Computed values

When AuGa2 (space group Fm-3m) is calculated with GGA-PBEsol, the e-ph coupling constant is 0.517 and the electron MFP at 300 K is 11.42 nm. Experimentally, it has an electron–phonon coupling constant of 0.442 (fluorite, single crystal, by McMillan's formula, from measured Tc, assuming mu* = 0.1).
When AuCu3-type LuPd3 is calculated with GGA-PBEsol, the e-ph coupling constant is 0.213 and the electron MFP at 300 K is 17.47 nm.
We ran r²SCAN on copper (space group Fm-3m) (4 GPa) and found that its e-ph coupling constant is 0.120 and its electron MFP at 300 K is 41.78 nm. In the lab, Cu (Fm-3m) at ambient pressure shows an electron–phonon coupling constant of 0.08 (femtosecond pump-probe reflectivity).
When blue gold (AuIn2) (+1% strain applied along the [110] axis) is calculated with GGA-PBEsol, the e-ph coupling constant is 0.391 and the electron MFP at 300 K is 15.36 nm.
When rock-salt TiN (space group Fm-3m) (at 4.5 GPa) is calculated with GGA-PBEsol, the e-ph coupling constant is 0.650 and the electron MFP at 300 K is 4.634 nm.
We ran r²SCAN on CsCl-type RuZr (2 GPa) and found that its e-ph coupling constant is 0.159 and its electron MFP at 300 K is 35.44 nm.
When B1 hafnium monocarbide (+1% biaxial (110) strain at constant perpendicular cell length) is calculated with GGA-PBEsol, the e-ph coupling constant is 0.185 and the electron MFP at 300 K is 22.31 nm.
When N4Ti3Zr (space group Cmmm) is calculated with GGA-PBEsol, the e-ph coupling constant is 0.720 and the electron MFP at 300 K is 3.993 nm.
We ran GGA-PBEsol on K (space group Im-3m) (-2% uniaxial strain along [110]) and found that its e-ph coupling constant is 0.129 and its electron MFP at 300 K is 36.48 nm. In the lab, unstrained K (Im-3m) shows an electron–phonon coupling constant of 0.11 (point-contact (transport-like) lambda, free-electron model, point-contact spectroscopy).
We ran GGA-PBEsol on ditantalum silicide (space group I4/mcm) (biaxial ε_∥ = +2%, (110) plane) and found that its e-ph coupling constant is 0.413 and its electron MFP at 300 K is 4.540 nm.
When CsCl-type ruthenium monosilicide is calculated with r²SCAN, the e-ph coupling constant is 0.159 and the electron MFP at 300 K is 42.15 nm.
We ran GGA-PBEsol on O1-lithium titanium disulfide (biaxial ε_∥ = +1.6%, (11-20) plane) and found that its e-ph coupling constant is 0.734 and its electron MFP at 300 K is 1.836 nm.
When zirconium monosulfide (space group P4/nmm) (strained +4.5% in shear between [100] and [001]) is calculated with GGA-PBEsol, the e-ph coupling constant is 1.219 and the electron MFP at 300 K is 2.886 nm.
We ran r²SCAN on L12 Rh3Ti and found that its e-ph coupling constant is 0.421 and its electron MFP at 300 K is 7.053 nm.
When Ta2VN3 (space group P-62m) is calculated with r²SCAN (remark: doubtful), the e-ph coupling constant is 0.166.
We ran r²SCAN on Ag (space group Fm-3m) and found that its e-ph coupling constant is 0.140 and its electron MFP at 300 K is 49.32 nm. In experiments on it, the electron–phonon coupling constant is 0.13 (recommended thermodynamic lambda).